Au10Ga2Bi (P-1) by r2SCAN -> calculated band gap with spin-orbit coupling 0.00 eV
LiTlNpF6 (P-31c) by r2SCAN+U -> sizes of spin moments (with spin-orbit coupling, Np) 2.45 μB, net spin moment (with spin-orbit coupling) 2.87 μB per formula unit
CaIrO4 (P21), (001) surface, ending in Ca over 2 O by r2SCAN -> surface energy 1.08 J/m2
CeCo4B4-type YRh4B4 by r2SCAN -> highest phonon energy 93 meV
BaNd2S4 (Pnma) by r2SCAN+rVV10 -> elastic constant (C44) 41.9 GPa, elastic constant (C55) 24.8 GPa, elastic constant (C66) 35.8 GPa
ScIrAl2 (Cmcm) by r2SCAN -> mean Bader charge (Sc) 1.62 e, mean Bader charge (Ir) -4.27 e, mean Bader charge (Al) 1.33 e
P2_1/m Bi2In4S9(101)/Cmcm Ta3N5(001) heterostructure by r2SCAN+rVV10 with HSE06 band edges -> valence offset (film less substrate) -0.51 eV
stannite CuZn2InS4 by PBEsol+D3(BJ) -> volume 19.5 Å³/atom
Cr2Pd9Te (P4/mmm) by r2SCAN -> net moment 0.00 μB/atom
TaW4Cr4 (I4/mmm) by HSE06 -> density of states within about 0.2 eV of the Fermi level 0.376 states/eV per atom
Nb2Si3C5 (I-4m2) by SCAN -> calculated band gap 0.00 eV
Pnma NdScO3(001) with a Fm-3m Ag(110) overlayer by r2SCAN+rVV10 -> shortest distance across 2.20 Å, interface dipole 0.44 eV
NaMgF3 (Pm-3m) by r2SCAN -> mean Bader charge (Na) 0.93 e, mean Bader charge (Mg) 1.79 e, mean Bader charge (F) -0.90 e
In3S4 (Fd-3m), under uniaxial strain of +1% in the [001] direction by PBEsol -> density of states within about 0.4 eV of the Fermi level 0.327 states/eV per atom, energy relative to the unstrained cell 0.164 meV/atom, uniaxial stress, positive in tension 0.262 GPa
Au3NbTe4 (P-43m), Dy on Au's site by r2SCAN+rVV10 with HSE06 band edges -> emission width at 300 K (hole capture at charge 0) 0.20 eV
SrBa2PbTeSe3 (Pm) by optB88-vdW -> lowest optical phonon at the zone centre (negative if imaginary) 28.43 cm⁻¹